DFT results

Crystal & Space group & Case & Theory & Remark & Result & lab value \\
\hline
strontium metaniobate & No. 12 & - & HSE06+BSE & - & binding energy of the lowest direct exciton 1.244 eV; energy of the lowest bright exciton 4.523 eV; refractive index at 589 nm with excitons 2.044 & - \\
scheelite-type yttrium orthovanadate & - & -3% uniaxial deformation along [001] & HSE06+BSE & - & binding energy of the lowest direct exciton 1.000 eV; energy of the lowest bright exciton 3.781 eV; refractive index at 589 nm with excitons 2.273 & unstrained YVO4 (zircon type, I41/amd): refractive index = 1.98 (at 589 nm, synthetic) \\
Sr2SnH8 & No. 12 & +2% biaxial strain parallel to (001) & HSE06+BSE & - & binding energy of the lowest direct exciton 0.713 eV; refractive index at 589 nm with excitons 2.215 & - \\
KScS2 & No. 166 & - & HSE06+BSE & - & binding energy of the lowest direct exciton 0.547 eV; energy of the lowest bright exciton 3.052 eV; refractive index at 589 nm with excitons 2.627 & - \\
LiNbO3-type zinc metatitanate & - & -1.5% uniaxial deformation along [0001] & HSE06+BSE & - & binding energy of the lowest direct exciton 0.475 eV; energy of the lowest bright exciton 4.252 eV; refractive index at 589 nm with excitons 2.454 & - \\
coesite (silicon dioxide) & - & - & HSE06+BSE & - & binding energy of the lowest direct exciton 1.016 eV; refractive index at 589 nm with excitons 1.642 & refractive index = 1.599 (coesite, monoclinic, at 589 nm); SiO2 (α-quartz, P3121): exciton binding energy = 0.6 eV (single crystal, approximate, absorption edge minus first exciton peak) \\
ZrGe2O6 & No. 162 & - & HSE06+BSE & - & binding energy of the lowest direct exciton 0.611 eV; energy of the lowest bright exciton 4.970 eV; refractive index at 589 nm with excitons 2.123 & - \\
Li2ScBS4 & No. 82 & - & HSE06+BSE & - & binding energy of the lowest direct exciton 0.744 eV; energy of the lowest bright exciton 3.076 eV; refractive index at 589 nm with excitons 2.438 & - \\
MnSnF6 & No. 148 & - & HSE06+BSE & not the ground state & binding energy of the lowest direct exciton 1.252 eV & - \\
Sn3SbO4F3 & No. 146 & - & HSE06+BSE & - & binding energy of the lowest direct exciton 0.794 eV; energy of the lowest bright exciton 3.276 eV; refractive index at 589 nm with excitons 2.292 & - \\
strontium dithionate & No. 146 & - & HSE06+BSE & - & binding energy of the lowest direct exciton 2.770 eV; energy of the lowest bright exciton 5.448 eV; refractive index at 589 nm with excitons 1.581 & - \\
SrSbAsO6 & P312 & - & HSE06+BSE & - & binding energy of the lowest direct exciton 0.741 eV; reflectance at 589 nm 10.01 %; refractive index at 589 nm 1.926 & - \\